Calculations on C14 Os2Y ((0001) plane strained biaxially by +3.6%) with optB88-vdW yield an average volume per atom of 18 Å^3/atom. Calculations on Pt2RhY3 (space group #65) with r2SCAN meta-GGA yield an Y 4d orbital occupancy per atom of 2.0, a mean energy of the filled yttrium 4d states measured from the Fermi level of -2.92 eV, a Rh 4d orbital occupancy per atom of 8.5, a mean energy of the filled rhodium 4d states measured from the Fermi level of -2.34 eV, a Pt 5d orbital occupancy per atom of 9.0 and a mean energy of the filled platinum 5d states measured from the Fermi level of -3.56 eV. With r2SCAN meta-GGA, we obtain for Pt3RhCa2Ge4 (space group #115) a shear elastic modulus of 44.2 GPa, a Young's modulus E of 119 GPa, a Poisson coefficient of 0.34, a ρ of 9.57 g/cm^3, a modulus of hydrostatic compression of 125 GPa and a universal anisotropy index (5G_V/G_R + K_V/K_R − 6) of 0.17. With r2SCAN+rVV10 with HSE06 band edges, we obtain for a F_O center in C4H2Cl2N4O2 (space group #15) (8f position, fractional coordinates 0.02, 0.16, 0.08, with the compound's decomposition products as reservoirs) a formation energy in the +1 charge state with the Fermi level at the valence band maximum of -0.29 eV, a formation energy in the 0 charge state with the Fermi level at the valence band maximum of 0.61 eV and a formation energy in the -1 charge state with the Fermi level at the valence band maximum of 2.80 eV. With r2SCAN meta-GGA, we obtain for Zn5Au4Ti (space group #123) a product of resistivity and electron mean free path along the least favourable axis of 18.3 ×10⁻¹⁶ Ω m² and a degree of spin polarization of the current of -2 %. Calculations on WZr15O9N16 (space group #146) with r2SCAN meta-GGA yield a shear elastic modulus of 97 GPa and a Young's modulus E of 250 GPa. Calculations on Sn4As2P (space group #121) with r2SCAN+rVV10 yield a product of resistivity and electron mean free path along the least favourable axis of 23.4 ×10⁻¹⁶ Ω m². With r2SCAN meta-GGA, we obtain for Nb2ScSr3O9 (space group #164) an unscreened Drude plasma frequency ħω_p of 2.85 eV, an unscreened plasma energy (minimum over polarisation directions) of 2.74 eV, a lowest-energy plasmon of 1.29 eV, a transparency bandwidth above the plasmon resonance of 3.14 eV, a solar absorptance at zero transmittance of 73 % and a light transmittance τ_v of a 10 nm layer of 97 %. Calculations on MgLuNO (space group #123) (biaxially strained by +3% in the (110) plane, cell otherwise fixed) with GGA-PBEsol yield an E_strain of 25.76 meV per atom and an average of the two in-plane principal stresses (tension taken as positive) of 10.76 GPa. Calculations on P63mc ZnO(0001)A on Pnma Ca3SiO(110) with r2SCAN+rVV10 yield an interfacial work of separation of 2.29 J/m^2 and a d_min (film–substrate) of 2.27 angstrom. With r2SCAN+rVV10, we obtain for CoTmCsS3 (space group #63) (300 K) a frequency at which the normalised accumulated lattice thermal conductivity reaches 50% of 53 cm-1 and a frequency at which the normalised accumulated lattice thermal conductivity reaches 90% of 120 cm-1. Calculations on ZnNi2Fe (space group #47) with r2SCAN meta-GGA yield a plasma energy of 6.49 eV, an rms band velocity at the Fermi level of 6.01 ×10⁵ m/s, a ρ_0λ product of 8.10 ×10⁻¹⁶ Ω m², a minimum unscreened plasma frequency of 5.80 eV, a maximum plasma energy ħω_p of 7.06 eV and a best-axis ρλ of 6.76 ×10⁻¹⁶ Ω m². With r2SCAN+rVV10 shifted to the HSE06 gap, we obtain for NpCs4O5 (space group #87) a direct absorption onset at α = 1 μm⁻¹ of 4.68 eV, a calculated absorption onset energy minus bandgap of 1.21 eV, a direct absorption onset at α = 10 μm⁻¹ of 5.05 eV, a linear absorption coefficient (direct transitions, 589 nm) of 0.00 per μm and a photovoltaic efficiency limit of a 0.5 μm film from direct optical transitions of 0.0 %. Calculations on CuNi3 (space group #59) with r2SCAN meta-GGA yield an average Bader volume per Ni atom of 10.8 Å^3 and an average Bader volume per Cu atom of 10.6 Å^3. Calculations on an Ag_Si center in epsilon-cobalt monosilicide (on 1 of 16 sublattice sites) with GGA-PBEsol (remark: doubtful: the moment doesn't fit the electron count, so bands are partly filled on this k-mesh) yield a total magnetic moment per cell of 1.627 Bohr magnetons and a highest spin magnetic moment among all atomic sites of 0.175 Bohr magnetons. With GGA-PBEsol, we obtain for Zn5Cd (space group #189) a near-Fermi-level density of states (DOS, window half-width ≈ 0.2 eV) of 0.318 states/eV per atom. Calculations on Ta2B2C (space group #166) with r2SCAN meta-GGA yield a ρ of 13.26 g/cm^3, a formation energy with respect to competing phases of 45 meV per atom, a cohesive energy of 7.87 eV per atom and a DOS(E_F) of 0.28 per eV per atom. With r2SCAN meta-GGA, we obtain for YMnCoP2 (space group I-4m2) a L* value of 73, an a* coordinate in CIELAB color space of 1, a b* of 7 and a CIELAB chroma C* of 7. Calculations on FeB2O4 (space group #15) with GGA-PBEsol (remark: not the ground state) yield a wavenumber of the lowest-lying optical phonon at the Brillouin zone centre (negative if imaginary) of 184.0 cm-1. With r2SCAN meta-GGA, we obtain for In2Ag4Sr3 (space group #12) an unscreened Drude plasma frequency ħω_p of 3.22 eV, an unscreened plasma energy (minimum over polarisation directions) of 2.57 eV, a lowest-energy plasmon of 8.49 eV, a −Re(ε)/Im(ε) at a wavelength of 633 nm of 0.62, a solar absorptance at zero transmittance of 34 % and a light transmittance τ_v of a 10 nm layer of 33 %. With r2SCAN+rVV10, we obtain for C24H34N2O12 (space group P-1) an average Bader volume per C atom of 9.7 Å^3, an average Bader volume per H atom of 4.6 Å^3, an average Bader volume per O atom of 17.3 Å^3 and an average Bader volume per N atom of 12.9 Å^3. With r2SCAN meta-GGA, we obtain for In4RhIr3 (space group #139) a near-Fermi-level density of states (DOS, window half-width ≈ 0.4 eV) of 0.452 states/eV per atom. Calculations on NiAsF (space group #4) with r2SCAN shifted to the HSE06 gap yield a calculated absorption onset energy minus bandgap of 0.40 eV, a direct absorption onset at α = 10 μm⁻¹ of 1.26 eV, a linear absorption coefficient (direct transitions, 589 nm) of 68 per μm and a photovoltaic efficiency limit of a 0.5 μm film from direct optical transitions of 16.5 %. Calculations on Au2Rb5OCl (space group #71) with HSE06 hybrid DFT yield a calculated band-gap energy of 1.9 eV. Calculations on an Os(0001)/WO3(010) stack with r2SCAN+rVV10 (remark: this method failed a lab check: a work of adhesion's change between two substrates) yield an interfacial work of separation of 0.880 J/m^2, a work of adhesion (capped at twice the metal surface energy) of 0.884 J/m^2 and an equilibrium contact angle of 139 degrees. Calculations on the (100) surface of GaCu2BaS4 (space group #121) (9.5 Å slab) with r2SCAN meta-GGA yield a calculated band-gap energy of 0.0 eV. With r2SCAN meta-GGA, we obtain for PtCdSr2O6 (space group #14) a J_s of 0.17 T and a spin polarization at E_F of -100 %. Calculations on AlNSCl3 (space group P21/c) with r2SCAN+rVV10 yield a Cl 3p orbital occupancy per atom of 5.5 and a VBM-referenced center of mass of the occupied Cl 3p partial DOS of -1.30 eV. Calculations on SnTaZr2 (space group #63) with r2SCAN meta-GGA yield a near-Fermi-level density of states (DOS, window half-width ≈ 0.2 eV) of 0.765 states/eV per atom. With r2SCAN+rVV10, we obtain for Ga2CaBr8 (space group #12) a density of states effective mass for electrons of 0.52 m0, a conduction band effective density of states N_c at 300 K of 9.4e+18 cm^-3, an energy difference between the first and second conduction bands of 0.61 eV, an effective mass of a hole (m*_h) of 3.9 m0, a hole density-of-states effective mass of 6.2 m0 and a N_V (300 K) of 3.8e+20 cm^-3. Calculations on GaCoNd (space group #62) with r2SCAN meta-GGA yield a bulk elastic modulus of 71 GPa. Calculations on AgYSSe (space group R3m) with PBEsol+D3(BJ)+SOC (remark: without LO-TO splitting) yield a maximum zone-center phonon frequency (no LO-TO splitting) of 249 cm-1.